First-principles data

Crystal  Symmetry  Case  Theory  Remark  Result  observed
FeCo4Al5  P4/mmm  -  r2SCAN meta-GGA  -  E_f -0.5 eV per atom  -
NiF₂(110) [P4₂/mnm]/CuRhO₂(10-14) [R-3m] junction  -  -  r2SCAN+rVV10  -  shortest nearest-neighbor distance across the interface 1.89 Å  -
yttrium tungstate  C2/c  -  r2SCAN meta-GGA  -  density 6.68 g/cm³; energy relative to competing phases -19 meV per atom; cohesive energy per atom 6.76 eV per atom  Y2W3O12 (Pbcn): density = 4.4 g/cm³
CrP3O9  Cc  -  r2SCAN+U  -  single-crystal elastic constant C44 51.4 GPa; single-crystal elastic constant C55 57.9 GPa; single-crystal elastic constant C66 70.0 GPa; single-crystal elastic constant C15 -18.3 GPa; single-crystal elastic constant C25 1.3 GPa; single-crystal elastic constant C35 1.0 GPa  -
AgK₂P  Cmcm  -  full matrix elements in PBEsol, on HSE06's bands  -  μ_e from full e–ph matrix elements 69 cm²/Vs  -
Bi₂Ca₂Sr₂Se  I4/mmm  valence-band holes  HSE06 with spin–orbit coupling  -  Seebeck coefficient (1e+20 cm⁻³ doping, 300 K) 71 uV/K  -
film of Pt(111) on SrO(001)  -  -  r2SCAN+rVV10  -  interface distance d_int 2.57 Å  -
CuZn2TeO6  P21/c  -  r2SCAN+U  -  computed E_gap 2.1 eV  -
a-Ta₅₆Cu₂₆Hf₁₈  -  -  r2SCAN meta-GGA  a learned potential made the glass  density 14.30 g/cm³; mean number of nearest neighbours 12.4; mean bond length 2.922 Å; formation energy per atom (E_form) 0.126 eV per atom  -
CaB₂C₆  Fmm2  -  r2SCAN meta-GGA  -  frequency ω of the strongest infrared-active mode 1400 cm-1; IR intensity of the most intense mode 3401 km/mol; total infrared absorption intensity 9245 km/mol; highest infrared-active longitudinal optical mode frequency 1461 cm-1  -
Pt₇YSb₂  I4/mmm  -  Eliashberg theory (on r2SCAN's linear response, with PBEsol's spin-orbit correction)  -  Sommerfeld constant from r2SCAN with any spin-orbit coupling correction included 7.96 mJ/(mol K²); superconducting transition temperature from anisotropic Eliashberg theory in r2SCAN, including any correction for spin-orbit coupling 0.0 K; λ_ep (r2SCAN, with any SOC correction) 0.20; isotropic Eliashberg T_c (r2SCAN, SOC-corrected where applicable) 0.0 K; twice the first moment of the Eliashberg function α²F(ω) 33.8 meV²; Allen-Dynes logarithmic average frequency ω_ln (r2SCAN, any SOC correction included) 10.3 meV  -
CsCl-type iron monoaluminide  -  +1.6% (111) biaxial strain, out-of-plane dimension fixed  DFT-LDA  -  magnetization M 0.3 μB per atom  -
C₁₁H₈Cl₂CuN₂O  P-1  -  HSE06 hybrid DFT  -  computed direct band gap 2.94 eV  -
CuAu-ordered Ga₀.₅Al₀.₅N  P-4m2  -  r2SCAN meta-GGA  -  elastic shear modulus 121 GPa; elastic modulus (E) 304 GPa; Poisson's ratio 0.25; density 4.75 g/cm³; bulk modulus 204 GPa; universal anisotropy index A^U 1.1  -
BN(110) [F-43m]/LaAlO₃(110) [Pm-3m] junction  -  -  r2SCAN+rVV10  -  work of separation 1.90 J/m²; shortest nearest-neighbor distance across the interface 1.49 Å; interface dipole potential step ΔV 2.39 eV  -
Ba₂SiSe₄  P2₁/m  n-type conduction  r2SCAN with spin–orbit coupling  -  Seebeck coefficient (1e+18 cm⁻³ doping, 300 K) -540 uV/K; Seebeck coefficient (1e+19 cm⁻³ doping, 300 K) -343 uV/K; Seebeck coefficient (1e+20 cm⁻³ doping, 300 K) -157 uV/K; Seebeck coefficient (1e+21 cm⁻³ doping, 300 K) -50 uV/K  -